Computed values

## Ag$_4$OF$_2$ (space group I4/mmm, no. 139)
r2SCAN meta-GGA results
bare plasma frequency ω$_{pl}$: 0.92 eV
rms Fermi velocity ⟨v_F²⟩^(1/2): 2.23 ×10⁵ m/s
λ × ρ$_0$: 154 ×10⁻¹⁶ Ω m²
lowest Drude plasma frequency: 0.82 eV
Drude plasma energy (maximum over directions): 0.97 eV
resistivity–mean free path product along the best axis: 129 ×10⁻¹⁶ Ω m²

## As$_2$S$_2$Se (space group R3m, no. 160)
HSE06+D3 results
remark: doubtful
harmonic average of the effective mass of holes over crystal directions: 0.465 m0

## VTi3 (space group Fm-3m)
vdW-DF2 results
remark: doubtful
computed E$_{gap}$: 0.0 eV

## Ba4Nb3VO12 (space group Im-3m)
r²SCAN+U results
volume-specific absorption cross-section σ$_{abs}$/V of a small sphere in H₂O (400–700 nm): 8.2 μm²/μm³
volume-specific absorption cross-section σ$_{abs}$/V of a small sphere in H₂O (700–1350 nm): 16 μm²/μm³

## PtSeS (space group C2/m, no. 12)
r²SCAN+rVV10 results
K$_0$: 45 GPa

## InGaAsSb (space group Pmm2), -3% uniaxial strain along [100]
MACE-MPA-0+D3(BJ) (machine-learned potential) results
strain energy E$_s$: 4.074 meV atom⁻¹
longitudinal stress in uniaxial tension (+) or compression (−): -1.536 GPa

## Sc$_2$CaO$_4$ (space group Fd$\bar{3}$m, no. 227), valence-band holes
r²SCAN with spin–orbit coupling results
thermopower at 300 K for a doping level of 1e+18 cm⁻³: 750 uV/K
thermopower at 300 K for a doping level of 1e+19 cm⁻³: 552 uV/K
thermopower at 300 K for a doping level of 1e+20 cm⁻³: 355 uV/K
thermopower at 300 K for a doping level of 1e+21 cm⁻³: 169 uV/K

## SrBiB$_2$O$_6$ (space group C2/c, no. 15)
r2SCAN meta-GGA results
per-atom electron population of the occupied Bi(6s) states: 1.6
occupied Bi 6s band centre relative to E$_F$: -8.92 eV
per-atom electron population of the occupied Bi(6p) states: 1.2
occupied Bi 6p band centre relative to E$_F$: -5.45 eV
per-atom electron population of the occupied B(2p) states: 1.0
occupied B 2p band centre relative to E$_F$: -5.15 eV

## InBeRbCl$_4$ (space group P2$_1$/m, no. 11)
r²SCAN+rVV10 results
occupied Cl 3p band centre relative to the VBM: -2.38 eV

## La2Ru2Al (space group Immm)
r2SCAN meta-GGA results
density of electronic states at ε$_F$: 0.55 per eV per atom

## La2NiZn3Ga4 (space group P-4m2)
r2SCAN meta-GGA results
mean La Bader volume: 22.5 Å³
mean Ni Bader volume: 16.7 Å³
mean Zn Bader volume: 17.2 Å³
mean Ga Bader volume: 19.1 Å³

## Ta$_2$Ba$_3$S$_8$ (space group R$\bar{3}$m, no. 166)
r²SCAN+rVV10 results
E$_{form}$: -1.8 eV atom⁻¹